Ag5AuSr6 (Cmmm, No. 65) by r²SCAN -> volume 29.2 Å³ per atom
GaPt5Zn2 (Pbam, No. 55) by r²SCAN -> electrons per atom (filled shells, Ga 4p) 2.5, band centre from the Fermi level (filled shells, Ga 4p) -4.53 eV
As6Pa2Rb3U (C2/m, No. 12) by r²SCAN+rVV10 -> energy above hull 17 meV/atom, cohesive energy 4.30 eV/atom, density 6.28 g/cm³, formation energy with spin-orbit coupling -0.943 eV/atom
nickel monoaluminide (110)/GST (0001) interface by r²SCAN+rVV10 -> shortest distance across 2.50 Å, interface dipole 0.52 eV
La3NiPd2Sn3 (P-62m, No. 189) by PBEsol + spin-orbit coupling -> electron phonon coupling lambda 0.14, three lowest branches share of lambda 24 %, superconducting temperature 0.00 K, superconducting temperature anisotropic 0.00 K, Sommerfeld coefficient with phonon enhancement 5.8 mJ/(K² mol of formula units), states of both spins at Fermi level 0.24 per eV per atom
Ca2Mn2NP2 (C2/m, No. 12) by r²SCAN -> states at the Fermi level 0.19 per eV per atom
In2N4ScY (Cmmm, No. 65) by HSE -> lowest optical phonon at the zone centre (negative if imaginary) 114.7 cm⁻¹
NNdO5Ta2 (Pnma, No. 62) by HSE (remark: 4f moments left out) -> magnetic moment 0.00 μB per atom
Fe6HfP4 (P-6m2, No. 187) by r²SCAN -> log moment slope with log volume 3.19, hydrostatic bulk modulus 157 GPa
C24H24CoN6O4 (P-1, No. 2) by r²SCAN+rVV10 -> mean Bader basin volume (N) 13.4 Å³, mean Bader basin volume (H) 5.9 Å³, mean Bader basin volume (Co) 9.2 Å³, mean Bader basin volume (C) 9.1 Å³, mean Bader basin volume (O) 14.2 Å³
interface between titanium nitride (001) and rock salt-type potassium bromide (110) by r²SCAN+rVV10 (remark: this method failed a lab check: a work of adhesion's change between two substrates) -> work of separation 0.360 J/m², work of adhesion (at most twice the metal's surface energy) 0.364 J/m², contact angle 143 degrees
BaBe4Li2O6 (P4/ncc, No. 130), 300 K by r²SCAN -> frequency below which heat is carried (50%) 70 cm-1, frequency below which heat is carried (90%) 321 cm-1
BiAl2Se4 (P4/nnc) by r²SCAN+rVV10 -> formation energy -0.85 eV per atom
AgF6Re (R-3, No. 148) by r²SCAN -> electron mass (in the ab plane) 11 m_e, electron mass (along c) 11 m_e
Rh3Sr3Zn (Cmcm, No. 63) by r²SCAN -> mean Bader charge (Sr) 1.26 e, mean Bader charge (Rh) -1.23 e, mean Bader charge (Zn) -0.09 e
CoO6PuZn (P-31c, No. 163) by r²SCAN+U -> electrons per atom (filled shells, Zn 3d) 9.9, band centre from the valence band top (filled shells, Zn 3d) -4.68 eV, electrons per atom (filled shells, Co 3d) 7.1, band centre from the valence band top (filled shells, Co 3d) -2.48 eV, electrons per atom (filled shells, Pu 6d) 1.6, band centre from the valence band top (filled shells, Pu 6d) -4.32 eV
Au2CLa6N (P21/c, No. 14) by r²SCAN -> states at the Fermi level 0.75 per eV per atom
C17H17BrO4 (P-1) by r²SCAN+rVV10 -> energy above hull 238 meV/atom, cohesive energy 4.90 eV/atom, density 1.57 g/cm³
Cu3Sc4 (R-3m, No. 166) by r²SCAN+SOC -> formation energy -0.16 eV per atom
Ta2Nb5Ru (Pbam) by r²SCAN -> reflectance (450 nm) 56 %, reflectance (550 nm) 60 %, reflectance (633 nm) 60 %, reflectance (650 nm) 61 %
CaCdSe2 (Pmn21), (001) surface by r²SCAN+rVV10 -> surface energy 0.54 J/m²
B4C (Cm, No. 8), oxygen-for-carbon substitution, 2a site at (0.57, 0, 0.92) by HSE -> transition level above valence band (+2/0) 0.14 eV, transition level below conduction band (+2/0) 3.65 eV
AgCsLa2Se4 (Cmcm, No. 63) by r²SCAN+rVV10 -> electron effective mass 0.86 electron masses
NbRh2Ti3 (P4/mmm, No. 123) by r²SCAN -> width of hyperbolic range 0.00 eV, mean interband ε2 from 800 to 2500 nm 52